Calculated properties

Ga3Ir4Mn in I4/mmm, no. 139, Mg dopant on a Mn site, site fraction 1/4; PBEsol+DMFT; maximum long-time d-shell magnetic moment in the paramagnetic phase 3.848 Bohr magnetons; max. instantaneous d moment 3.967 Bohr magnetons
Co3CuAl3 in R3m, +1.5% uniaxial strain along [0001]; PBEsol+DMFT; maximum long-time d-shell magnetic moment in the paramagnetic phase 1.100 Bohr magnetons; max. instantaneous d moment 1.701 Bohr magnetons; quasiparticle mass enhancement 2.460
Cr2GeNi in P4/mmm, no. 123; PBEsol+DMFT; maximum long-time d-shell magnetic moment in the paramagnetic phase 0.373 Bohr magnetons; max. instantaneous d moment 1.988 Bohr magnetons; quasiparticle mass enhancement 1.389
C3NbVW in I4mm, no. 107, +0.5% uniaxial deformation along [100]; PBEsol+DMFT; maximum long-time d-shell magnetic moment in the paramagnetic phase 0.280 Bohr magnetons; max. instantaneous d moment 1.805 Bohr magnetons; quasiparticle mass enhancement 1.195
Cu2O3Zn in Pmmn, no. 59; PBEsol+DMFT; maximum long-time d-shell magnetic moment in the paramagnetic phase 0.848 Bohr magnetons; max. instantaneous d moment 0.937 Bohr magnetons
CdO3Ti in R3c, no. 161; PBEsol+DMFT; maximum long-time d-shell magnetic moment in the paramagnetic phase 0.055 Bohr magnetons; max. instantaneous d moment 1.175 Bohr magnetons
Mo3Te8V in P-6m2, no. 187; PBEsol+DMFT; maximum long-time d-shell magnetic moment in the paramagnetic phase 0.782 Bohr magnetons; max. instantaneous d moment 2.008 Bohr magnetons
D019 Fe3Ga, Ru dopant on a Fe site, site fraction 1/18; PBEsol+DMFT; maximum long-time d-shell magnetic moment in the paramagnetic phase 1.619 Bohr magnetons; max. instantaneous d moment 2.245 Bohr magnetons
FeNi in Pmma, no. 51, cell parameters taken from FePd; PBEsol+DMFT; maximum long-time d-shell magnetic moment in the paramagnetic phase 2.652 Bohr magnetons; max. instantaneous d moment 2.834 Bohr magnetons
rock-salt CrN in Fm-3m, Hf substituting for Cr, 25% Hf; PBEsol+DMFT (remark: not the ground state); maximum long-time d-shell magnetic moment in the paramagnetic phase 2.798 Bohr magnetons; max. instantaneous d moment 3.057 Bohr magnetons
NbIrCo in Cmcm; PBEsol+DMFT; maximum long-time d-shell magnetic moment in the paramagnetic phase 0.218 Bohr magnetons; max. instantaneous d moment 1.718 Bohr magnetons; quasiparticle mass enhancement 1.267
MnPt3 in P6_3/mmc, no. 194; PBEsol+DMFT; maximum long-time d-shell magnetic moment in the paramagnetic phase 3.950 Bohr magnetons; max. instantaneous d moment 4.055 Bohr magnetons
AuMgTiZn in F-43m, no. 216; PBEsol+DMFT; maximum long-time d-shell magnetic moment in the paramagnetic phase 0.290 Bohr magnetons; max. instantaneous d moment 1.779 Bohr magnetons; quasiparticle mass enhancement 1.226
Co5In2Ni in R3m, -2% biaxial strain in the (10-10) plane; PBEsol+DMFT; maximum long-time d-shell magnetic moment in the paramagnetic phase 1.200 Bohr magnetons; max. instantaneous d moment 1.739 Bohr magnetons; quasiparticle mass enhancement 2.703
Co4Hf5Mn in P4/mmm, no. 123; PBEsol+DMFT; maximum long-time d-shell magnetic moment in the paramagnetic phase 0.534 Bohr magnetons; max. instantaneous d moment 1.813 Bohr magnetons; quasiparticle mass enhancement 1.712
Ni7Pd9 in I4/mmm, no. 139; PBEsol+DMFT; maximum long-time d-shell magnetic moment in the paramagnetic phase 0.710 Bohr magnetons; max. instantaneous d moment 1.061 Bohr magnetons
O6Si2Ti in C2, no. 5; PBEsol+DMFT; maximum long-time d-shell magnetic moment in the paramagnetic phase 0.000 Bohr magnetons; max. instantaneous d moment 1.193 Bohr magnetons
Se4Te2Ti3 in P3m1, no. 156, at 3 GPa; PBEsol+DMFT; maximum long-time d-shell magnetic moment in the paramagnetic phase 0.122 Bohr magnetons; max. instantaneous d moment 1.581 Bohr magnetons; quasiparticle mass enhancement 1.117
Mn4Pt2CuAg in C222; PBEsol+DMFT (remark: not the ground state); maximum long-time d-shell magnetic moment in the paramagnetic phase 3.884 Bohr magnetons; max. instantaneous d moment 3.981 Bohr magnetons
B20 CoSi, Ag dopant on a Si site, x_Ag = 12.5%; PBEsol+DMFT; maximum long-time d-shell magnetic moment in the paramagnetic phase 0.170 Bohr magnetons; max. instantaneous d moment 1.325 Bohr magnetons
LiMnRu2 in R-3m, no. 166, at 6 GPa; PBEsol+DMFT; maximum long-time d-shell magnetic moment in the paramagnetic phase 1.243 Bohr magnetons; max. instantaneous d moment 2.336 Bohr magnetons; quasiparticle mass enhancement 1.988
Se6Sn2Ti in R-3, no. 148, cell parameters taken from TiSn2S6; PBEsol+DMFT; maximum long-time d-shell magnetic moment in the paramagnetic phase 0.084 Bohr magnetons; max. instantaneous d moment 1.442 Bohr magnetons; quasiparticle mass enhancement 1.056
GdNi2P2 in I4/mmm; PBEsol+DMFT; maximum long-time d-shell magnetic moment in the paramagnetic phase 0.038 Bohr magnetons; max. instantaneous d moment 0.967 Bohr magnetons; quasiparticle mass enhancement 1.145
Co2ScSn in Fm-3m, no. 225; PBEsol+DMFT; maximum long-time d-shell magnetic moment in the paramagnetic phase 0.465 Bohr magnetons; max. instantaneous d moment 1.421 Bohr magnetons; quasiparticle mass enhancement 1.970
CNi3 in P6_322, no. 182, (10-10) plane strained biaxially by +0.75%; PBEsol+DMFT; maximum long-time d-shell magnetic moment in the paramagnetic phase 0.066 Bohr magnetons; max. instantaneous d moment 1.055 Bohr magnetons; quasiparticle mass enhancement 1.375
Co2Fe4MnPd in P4/mmm, no. 123; PBEsol+DMFT; maximum long-time d-shell magnetic moment in the paramagnetic phase 3.187 Bohr magnetons; max. instantaneous d moment 3.454 Bohr magnetons
Ag6Au2Mn in C2/m, no. 12, (001) facet, 6.0 Å thick layer; PBEsol+DMFT; maximum long-time d-shell magnetic moment in the paramagnetic phase 3.868 Bohr magnetons; max. instantaneous d moment 3.941 Bohr magnetons
PbMn2I6 in C2/m; PBEsol+DMFT; maximum long-time d-shell magnetic moment in the paramagnetic phase 4.880 Bohr magnetons; max. instantaneous d moment 4.892 Bohr magnetons
TiWCSi in R3m, +1.2% biaxial strain in the (0001) plane; PBEsol+DMFT; maximum long-time d-shell magnetic moment in the paramagnetic phase 0.121 Bohr magnetons; max. instantaneous d moment 1.568 Bohr magnetons; quasiparticle mass enhancement 1.067
O6Ta2Ti in Cm, no. 8; PBEsol+DMFT; maximum long-time d-shell magnetic moment in the paramagnetic phase 0.155 Bohr magnetons; max. instantaneous d moment 1.273 Bohr magnetons
Co2FeNi in I-4m2, no. 119, (001) plane strained biaxially by -1.6%; PBEsol+DMFT; maximum long-time d-shell magnetic moment in the paramagnetic phase 1.862 Bohr magnetons; max. instantaneous d moment 2.393 Bohr magnetons
S6SnTaTi in R3, no. 146, (0001) plane strained biaxially by -0.8%; PBEsol+DMFT; maximum long-time d-shell magnetic moment in the paramagnetic phase 0.081 Bohr magnetons; max. instantaneous d moment 1.457 Bohr magnetons; quasiparticle mass enhancement 1.060